Simulation summary

HISS gives a (010)-oriented CdHgZnSe₃ surface (#8) (slab thickness = 10.5 Å) a surface ionization energy of 6.37 eV.